crystal & space group & system & functional & harmonic heat capacity at 298 K by a learned potential [J/(mol K)] & lab value \\
\hline
chalcopyrite AgGaSe2 & I-42d & element: Se & a learned potential, harmonic, at constant volume, without any electrons' part, on a structure that the potential relaxed and DFT didn't & 94.8 & - \\
Al2PdO4 & P2/m & - & PET-MAD, harmonic, at constant volume, on a structure that the potential relaxed and DFT didn't & 118.3 & - \\
Sn2SiO6 & P2_1 & - & PET-MAD, harmonic, at constant volume, on a structure that the potential relaxed and DFT didn't & 154.8 & - \\
Zr3Co39Ga38 & P4/m & - & a learned potential, harmonic, at constant volume, without any electrons' part, on a structure that the potential relaxed and DFT didn't & 1864 & - \\
Mg6As & Pmmn & - & PET-MAD, harmonic, at constant volume, on a structure that the potential relaxed and DFT didn't & 162.4 & - \\
NF3 & P63mc & - & a learned potential, harmonic, at constant volume, on a structure that the potential relaxed and DFT didn't & 69.2 & - \\
CuNbO4 & P21/m & - & PET-MAD, harmonic, at constant volume, on a structure that the potential relaxed and DFT didn't & 109.8 & - \\
Ti4C & R-3m & - & PET-MAD, harmonic, at constant volume, on a structure that the potential relaxed and DFT didn't & 102.5 & - \\
YF3 & P-3c1 & - & a learned potential, harmonic, at constant volume, without any electrons' part, on a structure that the potential relaxed and DFT didn't & 84.4 & YF3 (Pnma): heat capacity 95.2 J/(mol K) \\
NbGe3 & P-1 & - & PET-MAD, harmonic, at constant volume, on a structure that the potential relaxed and DFT didn't & 93.6 & - \\
ordered GaSb0.875As0.125 & F-43m & - & a learned potential, harmonic, at constant volume, without any electrons' part, on a structure that the potential relaxed and DFT didn't & 47.2 & - \\
Pb2BeSi2O7 & P-421m & - & a learned potential, harmonic, at constant volume, without any electrons' part, on a structure that the potential relaxed and DFT didn't & 204 & - \\
TiGe3 & P2_1/m & - & PET-MAD, harmonic, at constant volume, on a structure that the potential relaxed and DFT didn't & 92.4 & - \\
BiBaSbSe2 & P2_1/m & - & PET-MAD, harmonic, at constant volume, on a structure that the potential relaxed and DFT didn't & 122.0 & - \\
Mg2SrGe & Cmcm & - & PET-MAD, harmonic, at constant volume, on a structure that the potential relaxed and DFT didn't & 94.4 & - \\
Al3ZnO5 & P2_1/c & - & PET-MAD, harmonic, at constant volume, on a structure that the potential relaxed and DFT didn't & 152.1 & - \\